Calculated properties

orthorhombic Na₅CeSe₄ (Immm) was studied in r²SCAN+rVV10, where its unit cell volume equals 555.6 Å³ and its number of atoms in the cell equals 20.
KCaCl3 (R-3) was studied in r²SCAN+rVV10, where its unit cell volume (hexagonal axes) equals 906.0 Å³, its number of atoms in the cell equals 30 and its volume per atom equals 30.20 Å³.
wurtzite CdTe (P6₃mc) was studied in HSE, where its unit cell volume equals 141.4 Å³ and its number of formula units Z equals 2.
Within r²SCAN+rVV10, tetragonal Sc₅AsSe₄ (I4/m) is found to have a unit cell volume (20 atoms) of 404.0 Å³.
tetragonal InAlSb₂ (P4̄m2) was studied in WC, where its unit cell volume equals 128.9 Å³, its number of atoms in the cell equals 4 and its volume per atom equals 32.24 Å³.
AgGe2As3 (Cc) was studied in r²SCAN, where its unit cell volume (Z = 4) equals 573.6 Å³ and its volume per atom equals 23.90 Å³.
tetragonal Zn₂SSe (P4̄m2) was studied in SCAN, where its unit cell volume equals 83.62 Å³, its number of formula units Z equals 1 and its volume per atom equals 20.91 Å³.
Within N12, trigonal Li₂CeN₂ (P3̄m1) is found to have a unit cell volume of 59.56 Å³ and a number of formula units Z of 1.
orthorhombic ThVB₄ (Cmmm) was studied in r²SCAN, where its unit cell volume (Z = 4) equals 262.9 Å³ and its volume per atom equals 10.95 Å³.
Within r²SCAN, triclinic AuIr₂O₂F₈ (P1̄) is found to have a unit cell volume (13 atoms) of 193.3 Å³.
hexagonal TiFeSi (P6₃/mmc) was studied in PET-OMat-S (machine-learned potential), where its unit cell volume (6 atoms) equals 77.74 Å³ and its volume per atom equals 12.96 Å³.
Within RPBE, trigonal Sn₂C₃Si₃ (P3m1) is found to have a unit cell volume of 128.3 Å³ and a number of atoms in the cell of 8.